DFT results

## PbFCl-type LaSF
DFT-PBEsol results
unit cell volume: 110.4 Å³
number of atoms in the cell: 6

## CsK2Br3 (Immm)
DFT-PBEsol results
unit cell volume: 470.0 Å³
number of formula units Z: 2

## Rb$_{2}$Zn$_{2}$TeS$_{4}$ (No. 12)
r2SCAN+rVV10 results
unit cell volume: 484.6 Å³
number of formula units Z: 2

## Sr$_{3}$Mg$_{4}$ (No. 139)
DFT (r2SCAN) results
conventional cell volume: 492.5 Å³
number of atoms in the cell: 14

## Li$_{3}$NiMnGaMo$_{2}$O$_{8}$ (No. 21)
r2SCAN+U results
unit cell volume (Z = 2): 313.0 Å³

## NiCuAl2 (P4/mmm)
DFT-PBEsol results
cell volume (4 atoms): 49.30 Å³

## Sr2AsF (R-3m)
DFT (r2SCAN) results
unit cell volume (hexagonal axes, 12 atoms): 309.4 Å³
volume per atom: 25.78 Å³

## NaYO$_{2}$ (No. 141)
DFT (LDA) results
unit cell volume: 207.3 Å³
number of atoms in the cell: 16

## CSe$_{2}$ (No. 167)
MACE-MPA-0+D3(BJ) (machine-learned potential) results
unit cell volume (hexagonal axes, 72 atoms): 2057 Å³
volume per atom: 28.56 Å³

## Ba$_{2}$LaAcO$_{4}$I$_{2}$ (No. 38)
DFT-PBEsol results
unit-cell volume: 511.9 Å³
number of atoms in the cell: 20

## Ta$_{3}$Rh$_{5}$ (No. 65)
SevenNet-0 (machine-learned potential) results
volume of the conventional unit cell: 249.9 Å³
number of formula units Z: 2
volume per atom: 15.62 Å³

## Cd$_{2}$Hg$_{2}$Se$_{3}$Te (No. 6)
DFT (r2SCAN) results
unit-cell volume: 245.4 Å³
number of atoms in the cell: 8